1. monoclinic Hf₂S₃Se (Pm, monoclinic), two-dimensional (2D) nanosheet, 2 layers: rVV10 cleaving energy 0.39 J/m²
2. monoclinic VSnS₂Se₂ (Pm, monoclinic), two-dimensional (2D) nanosheet, 1 layer: r2SCAN+D3(BJ) cleaving energy 0.35 J/m²
3. monoclinic HfSnS₄ (C2/c, monoclinic), two-dimensional (2D) nanosheet, 2 layers: r2SCAN+D3(BJ) cleaving energy 0.31 J/m²
4. monoclinic CaTlBr₃ (P2₁/m, monoclinic), two-dimensional (2D) nanosheet, 2 layers: rVV10 cleaving energy 0.31 J/m²
5. monoclinic Sb₂AsS₂ (C2/m, monoclinic), two-dimensional (2D) nanosheet, 2 layers: r2SCAN+D3(BJ) cleaving energy 0.56 J/m²
6. monoclinic VPtS₄ (C2/m, monoclinic), two-dimensional (2D) nanosheet, 1 layer: r2SCAN+rVV10 cleaving energy 0.38 J/m²
7. rhombohedral CaGe₂As₂ (R3̄m, rhombohedral), two-dimensional (2D) nanosheet, 2 layers: rVV10 cleaving energy 0.77 J/m²
8. AuInTe2 (Pccm), sheet, 1 layer: PBEsol+D4 cleaving energy 0.49 J/m²
9. GeBiTe3 (P-31m), sheet, 4 layers: r2SCAN+D3(BJ)-ATM cleaving energy 0.24 J/m²
10. monoclinic VTe₃ (P2₁/m, monoclinic), two-dimensional (2D) nanosheet, 2 layers: optPBE-vdW cleaving energy 0.44 J/m²
11. monoclinic AsSe₂ (C2/m, monoclinic), two-dimensional (2D) nanosheet, 3 layers: HSE06+D3 cleaving energy 0.25 J/m²
12. AlPS4 (C2/m), sheet, 2 layers: HSE06+D3 cleaving energy 0.22 J/m²
13. monoclinic Hf₄ZrSTe₉ (Cm, monoclinic), two-dimensional (2D) nanosheet, 1 layer: r2SCAN+D3(BJ)-ATM cleaving energy 0.27 J/m²
14. monoclinic CoAlCl₆ (C2, monoclinic), two-dimensional (2D) nanosheet, 3 layers: rVV10 cleaving energy 0.28 J/m²
15. triclinic Re₂SSeTe₂ (P1̄, triclinic), two-dimensional (2D) nanosheet, 3 layers: r2SCAN+D3(BJ) cleaving energy 0.45 J/m²
16. trigonal H₂P₂ZrO₆ (P3̄, trigonal), two-dimensional (2D) nanosheet, 2 layers: r2SCAN+D3(BJ) cleaving energy 0.31 J/m²